Computed values

Compound	Space group	Method	Remark	E_mix (ref. LaC8 and LaB8, both P6/mmm) [meV/atom]
LaB2C6	P6/mmm	DFT-PBEsol	doubtful: the cell and its end members may not have kept one structure	-281.9